First-principles data

formula, space group, functional, exfoliation energy [meV/Å²], exfoliation energy [meV/atom], exfoliation energy from a better stacking [meV/Å²], layer ionisation energy [eV]
monoclinic Cd2Br3F, "C2/m, #12", r²SCAN+rVV10, 8.6, 35, 10.4, 7.48